First-principles data

At the PBE0 level, the Ca-In pair (CaHf–InHf) in monoclinic HfO₂ (space group P2₁/c) (remark: the host may rearrange around Ca_Hf–In_Hf(-1); the host may rearrange around Ca_Hf(0)) shows an association energy for (Ca_Hf-In_Hf)⁻ formed from Ca_Hf⁰ + In_Hf⁻ (energy released on pairing) of 0.57 eV.